compound & space group & theory & remark & magnetic moment [μB per formula unit] \\
\hline
trigonal Sc$_{9}$Sn$_{3}$N$_{2}$ & #164 & r2SCAN & - & 4.02 \\
orthorhombic PbZrS$_{3}$ & #62 & r2SCAN & - & 0.00 \\
monoclinic Au$_{3}$F$_{8}$ & #14 & r²SCAN+rVV10 & the magnetic order is undecided & 1.00 \\
hexagonal HfCoSn & #190 & PBE & - & 0.00 \\
orthorhombic AgIn$_{5}$Se$_{8}$ & #51 & r²SCAN+rVV10 & - & 0.00 \\
triclinic Co$_{3}$NiPt$_{4}$ & #1 & PBEsol & another spin order may be lower & 7.75 \\
tetragonal BaAcTeF$_{3}$ & #129 & r²SCAN+rVV10 & - & 0.00 \\
monoclinic RhMnNi$_{2}$Se$_{8}$ & #12 & r²SCAN+rVV10 & not the ground state & 2.91 \\
KSrBi & P4/nmm & r²SCAN+rVV10 & - & 0.00 \\
rhombohedral VSi$_{4}$C$_{5}$ & #160 & r2SCAN & another spin order may be lower & 0.99 \\
tetragonal PtTl$_{2}$ & #140 & r2SCAN & - & 0.00 \\
tetragonal Co$_{4}$Pt$_{3}$ & #139 & r²SCAN+rVV10 & - & 8.72 \\
Heusler Ni$_{2}$MnSn & #225 & r2SCAN & - & 4.4 \\
trigonal Hg$_{2}$Zr$_{8}$N$_{7}$ & #164 & r2SCAN & - & 0.00 \\
tetragonal Ra$_{2}$BiO$_{4}$ & #139 & r2SCAN & - & 0.00 \\
rhombohedral Y$_{2}$Os$_{3}$In & #166 & revTPSS & - & 0.00 \\
PrLiOS & P4/nmm & PBE & another spin order may be lower & 2.0 \\
tetragonal Cs$_{2}$MnCl$_{4}$ & #139 & PBEsol+SOC & not the ground state & 5.00 \\
RbKLaNbO5 & P4/nmm & r2SCAN & - & 0.00 \\
orthorhombic Fe$_{5}$Rh & #65 & r2SCAN & - & 14.80 \\
monoclinic Li$_{2}$CoTiO$_{4}$ & #12 & HSE06 & another spin order may be lower & 1.00 \\
rhombohedral CsMo$_{6}$Se$_{7}$ & #148 & r2SCAN & - & 0.00 \\
monoclinic B$_{3}$O$_{4}$F & #4 & r2SCAN & - & 0.00 \\
hexagonal elpasolite Cs$_{2}$NaCrF$_{6}$ & - & r²SCAN+rVV10 & the magnetic order is undecided & 3.0 \\
TiPtS2Te2 & P3m1 & r²SCAN+rVV10 & - & 0.22 \\
monoclinic Mo$_{5}$Al$_{13}$ & #12 & r2SCAN & the magnetic order is undecided & 0.69 \\
Ba2Mo3ReP4 & P42/mcm & PBE & - & 0.00 \\
Ni3O4 & C2/m & r2SCAN & - & 0.00 \\
orthorhombic Ti$_{4}$Fe$_{5}$CoGa$_{2}$ & #38 & PBE & doubtful; another spin order may be lower & 6.78 \\
monoclinic FeOCl & #13 & LDA & - & 0.00 \\
Ba2GdInSe5 & Cmc21 & B3LYP & in its own antiferromagnetic order & 0.00 \\
LiMgPO4 & Pnma & r2SCAN & - & 0.00 \\